{"formula": "WBa2F8", "sg": "C2/m", "xc": "r²SCAN+U", "atomic volume [Å³ per atom]": 18.4}